DFT results

Compound  Space group  Functional  Result
monoclinic Ca$_2$MnB$_2$O$_6$  C2/m  r²SCAN+U  magnitude of the Mn quadrupole coupling constant 25.4 MHz; highest zero-field quadrupole resonance frequency of the Mn nuclei 7.33 MHz; electric field gradient (EFG) V$_{zz}$ at boron nuclei 2.69 ×10²¹ V/m²; η of the EFG at B 0.11; magnitude of the B quadrupole coupling constant 2.64 MHz; highest zero-field quadrupole resonance frequency of the B nuclei 1.32 MHz
rhombohedral TlAgB$_2$F$_8$  R$\bar{3}$  DFT-r2SCAN  magnitude of the B quadrupole coupling constant 0.033 MHz; highest zero-field quadrupole resonance frequency of the B nuclei 0.017 MHz